- Ac2MgSiN4 in P21/m, (10-1) surface: r2SCAN+rVV10 surface IE (semilocal DFT) 2.77 eV, semilocal electron affinity χ = E_vac − EC 1.17 eV